Calculated properties

Formula, Symmetry, Method, Remark, Net magnetic moment per formula unit [μB]
TiW4, I4/mmm, GGA-PBE, -, 0.00
trigonal Li₂Mg₂W₂O₉ (lithium magnesium tungsten oxide), P-3c1, r2SCAN meta-GGA, -, 0.00
Ti4C3N, Pm-3m, DFT-LDA, -, 0.00
hexagonal Li-Hg compound LiHg₃, P6₃/mmc, r2SCAN meta-GGA, -, 0.00
tetragonal Ti-Co-Al compound TiCo₂Al, P4/mmm, GGA-PBE, another spin order may be lower, 1.04
Ca3InN, Pm-3m, r2SCAN meta-GGA, -, 0.00
cubic Sc-Pt-Zn compound ScPt₂Zn, Fm-3m, r2SCAN meta-GGA, -, 0.00
AcPt3, Pm-3m, r2SCAN meta-GGA, -, 0.00
AlS, R3m, r2SCAN meta-GGA, -, 0.00
EuBiO4, Fddd, r2SCAN+rVV10, the magnetic order is undecided, 0.00
L12-ordered CoPd₃, -, TPSS, -, 3.15
tetragonal EuLiPS₄, I4₁/acd, r2SCAN meta-GGA, -, 7.0